cubic niobium nitride (100) on cubic barium zirconate (100) was studied in r2SCAN+rVV10 (remark: this method failed a lab check: work of separation), where its work of separation (WoS) equals 2.28 J/m^2.
cubic lanthanum bismuthide (100) on rhombohedral aluminum fluoride (101̄4) was studied in r2SCAN+rVV10 (remark: this method failed a lab check: work of separation), where its work of separation (WoS) equals 0.721 J/m^2.
cubic lanthanum aluminate (110) on rhombohedral Bi₂Te₂S(0001) was studied in r2SCAN+rVV10, where its work of separation (WoS) equals 0.355 J/m^2, its minimum interfacial distance equals 3.19 angstrom and its interface dipole potential step ΔV equals 0.00835 eV.
Within r2SCAN+rVV10, cadmium(0001)/tetragonal zirconia-type zirconia(101) (remark: this method failed a lab check: a work of adhesion's change between two substrates) is found to have an interfacial cleavage energy of 0.53 J/m^2, an effective work of adhesion min(W_sep, 2γ_metal) of 0.53 J/m^2 and an equilibrium wetting angle θ_eq of 82 deg.
Fm-3m SrF2(111) on P-3m1 MgCl2(0001) was studied in r2SCAN+rVV10, where its work of separation (WoS) equals 0.181 J/m^2, its minimum interfacial distance equals 3.05 angstrom and its interface dipole potential step ΔV equals 0.282 eV.
Within r2SCAN+rVV10, cubic germanium telluride (100) on cubic lead selenide (100) is found to have a work of separation (WoS) of 0.60 J/m^2 and a minimum interfacial distance of 2.88 angstrom.
Within r2SCAN+rVV10, hexagonal tantalum disilicide (101̄0) on orthorhombic calcium zirconate (001) (remark: this method failed a lab check: work of separation) is found to have a work of separation (WoS) of 1.78 J/m^2.
tetragonal pentamolybdenum trisilicide (101) on cubic LaRu₂(111) was studied in r2SCAN+rVV10, where its work of separation (WoS) equals 3.48 J/m^2, its minimum interfacial distance equals 2.40 angstrom and its work function of Mo₅Si₃ minus that of LaRu₂ equals 1.99 eV.
Within r2SCAN+rVV10, cubic ScPt(110) on orthorhombic scandium aluminate (110) (remark: this method failed a lab check: work of separation) is found to have a work of separation (WoS) of 1.80 J/m^2.
Within r2SCAN+rVV10, cubic neodymium monosulfide (100) on cubic LaCd(110) is found to have a work of separation (WoS) of 0.993 J/m^2, a minimum interfacial distance of 2.88 angstrom and a work function of NdS minus that of LaCd of -0.954 eV.
cubic sodium hydride (100) on orthorhombic Cu₂MgSiSe₄(110) was studied in r2SCAN+rVV10, where its work of separation (WoS) equals 0.413 J/m^2, its minimum interfacial distance equals 1.61 angstrom and its interface dipole potential step ΔV equals -1.71 eV.
tetragonal dizirconium silicide (101) on cubic TbHg(100) was studied in r2SCAN+rVV10, where its work of separation (WoS) equals 2.57 J/m^2, its minimum interfacial distance equals 2.83 angstrom and its work function of Zr₂Si minus that of TbHg equals 0.01 eV.
Pbcn Mo2C(010) on R-3c GaF3(01-12) was studied in r2SCAN+rVV10 (remark: this method failed a lab check: work of separation), where its work of separation (WoS) equals 1.66 J/m^2.
Within r2SCAN+rVV10, cubic potassium chloride (100) on cubic silicon(100) is found to have an interfacial separation energy per unit area of 0.33 J/m^2, a minimum distance across the interface of 2.27 angstrom and an interfacial dipole shift of -1.70 eV.
Within r2SCAN+rVV10, hexagonal thallium(0001) on cubic nickel monoaluminide (111) is found to have a work of separation (WoS) of 1.88 J/m^2, a minimum interfacial distance of 2.58 angstrom and a work function of Tl minus that of NiAl of -0.77 eV.
tetragonal silver indium selenide (110) on trigonal Hf₂N₂S(011̄1) was studied in r2SCAN+rVV10, where its work of separation (WoS) equals 0.649 J/m^2, its minimum interfacial distance equals 2.20 angstrom and its interface dipole potential step ΔV equals 0.104 eV.